Sr₃GeO₅ in P4/ncc by r²SCAN → distance to the next valence band 0.00 eV
MoNiP in Pnma, (001) surface, 10.4 Å film by r²SCAN → density of states within about 0.2 eV of the Fermi level 0.620 states/eV per atom
CsKLaBiTe4 in P2/m by PET-OMat-S+D3(BJ) (machine-learned potential) → lowest optical phonon at the zone centre (negative if imaginary) 28.63 cm⁻¹
calcium platinum silicide (Ca₂PtSi₂) in C2/m by r²SCAN → electrons per atom (filled shells, Pt 5d) 9.1, band centre from the Fermi level (filled shells, Pt 5d) -3.74 eV, electrons per atom (filled shells, Si 3p) 3.4, band centre from the Fermi level (filled shells, Si 3p) -2.60 eV
La₂MgGeO₆ in R3̄, Er at the La position by r2SCAN with HSE06 band edges → emission width at 300 K (electron capture at charge +1) 0.73 eV
LiEu2RuO6 in P21/c by r²SCAN → nearest neighbours (Ru–O) 1.94 Å, nearest neighbours (Li–O) 2.00 Å, nearest neighbours (Eu–O) 2.30 Å
barium titanium arsenide (Ba₃TiAs₄) in Pnma by r2SCAN+rVV10 → field gradient Vzz (Ti) -1.73 ×10²¹ V/m², field gradient's asymmetry (Ti) 0.55, quadrupole coupling size (Ti) 10.4 MHz, highest NQR line (Ti) 2.15 MHz
Au₃Zn/AlGaN₂(101̄0) stack by r2SCAN with HSE06 band edges (remark: this method failed its lab check) → electron barrier 1.95 eV, hole barrier 2.24 eV
GdWO₄Cl in C2/m, Gd-155 Moessbauer spectrometry by r²SCAN → isomer shift against a source in SmPd3 (Gd) 0.59 mm/s, quadrupole coupling (Gd) 3.30 mm/s, field gradient Vzz (Gd) 7.50 ×10²¹ V/m², field gradient's asymmetry (Gd) 0.17
C₅H₅NO₃SZn in P2₁/c by r2SCAN+rVV10 → electrons per atom (filled shells, N 2p) 3.7, band centre from the valence band top (filled shells, N 2p) -5.11 eV, electrons per atom (filled shells, H 1s) 0.7, band centre from the valence band top (filled shells, H 1s) -6.32 eV, electrons per atom (filled shells, Zn 3d) 9.9, band centre from the valence band top (filled shells, Zn 3d) -4.89 eV
bismuth indium telluride (Bi₃InTe₆) in R3m, hole carriers by HSE06 with spin–orbit coupling → Seebeck coefficient at 300 K (doping 1e+19 per cm³) 119 μV/K, Seebeck coefficient at 300 K (doping 1e+20 per cm³) 54 μV/K
B₂Al₅P₇ in R3m, 6 GPa by HSE06 → theoretical smallest direct gap 2.190 eV
ordered K₀.₅Li₁.₅O in P2₁/c by r²SCAN → electron mass (along a) 0.56 m_e, electron mass (along b) 0.63 m_e, electron mass (along c) 0.65 m_e
magnesium zirconium oxide (Mg₂Zr₅O₁₂) in P1̄ by r2SCAN+rVV10 → bulk modulus 189 GPa
ordered BiSbSe₀.₅Te₂.₅ in Cm by r2SCAN+D3(BJ) → formation energy -0.22 eV per atom
AgAlTeS in I212121 by at 0 K, r2SCAN → largest clamped Pockels coefficient r 2.95 pm/V, largest clamped n³r over the permittivity along the field 5.27 pm/V, clamped n³r in the best direction 49.2 pm/V